With r2SCAN meta-GGA, we obtain for La2Au6Si3 (space group P-62m) an unscreened intraband plasma energy of 3.55 eV, a minimum unscreened plasma energy over polarizations of 2.93 eV, a lowest plasmon energy ħω_pl of 12.28 eV, a plasmonic figure of merit −ε′/ε″ at 633 nm of 0.16, a percentage of solar radiation absorbed by an opaque slab of 42 % and a luminous transmittance of a 10 nm thick film of 33 %.